{"formula": "Ba2CuTaO6", "sg": "Fm-3m, #225", "xc": "r²SCAN+U", "magnetic moment [μB/atom]": 0.0}